First-principles data

[vdW-DF3-opt1] monoclinic Sc2AlNbO7(010) [Cm, monoclinic], 4.4 Å film: surface electron affinity = 2.4 eV
[the study of adsorption in HSE06+D4 (starting from r²SCAN's structures)] hexagonal Hf4AlC3(0001) [P63/mmc, hexagonal]: adsorption energy of O by HSE06+D4 = -3.71 eV
[r²SCAN+rVV10] tetragonal SrNbP [P4/nmm, tetragonal]: mean Bader charge (Sr) = 1.03 e, mean Bader charge (Nb) = 0.73 e, mean Bader charge (P) = -1.76 e
[r²SCAN+U] Ca2CrF6 [P42/mnm]: magnetisation = 0.35 T
[r2SCAN] KTa5O13 [Pbcm]: electron mass (along c) = 1.9 m_e, electron mass (along b) = 3.3 m_e, electron mass (along a) = 13 m_e
[r2SCAN] orthorhombic Ta2NbRh [Ama2, orthorhombic]: mean Bader basin volume (Ta) = 16.0 Å³, mean Bader basin volume (Nb) = 15.1 Å³, mean Bader basin volume (Rh) = 20.9 Å³
[r2SCAN] tetragonal CaPbSe2 [P4/mmm, tetragonal]: lowest optical phonon at the zone centre (negative if imaginary) = 52.47 cm⁻¹, mean lattice thermal conductivity at 300 K = 3.299 W/(m K), lattice thermal conductivity across the c axis at 300 K = 3.287 W/(m K), lattice thermal conductivity along the c axis at 300 K = 3.323 W/(m K), mean lattice thermal conductivity at 300 K with a single isotope of each element = 3.349 W/(m K)
[r2SCAN] orthorhombic Nb3AuGa2 [Cmmm, orthorhombic]: colour CIELAB (L*) = 76, colour CIELAB (a*) = 3, colour CIELAB (b*) = 1, colour CIELAB (C*) = 3